Values from experiment

[measured] CdEr2S4 (spinel, Fd-3m, 56 atoms per cell): volume of the unit cell = 1404 Å³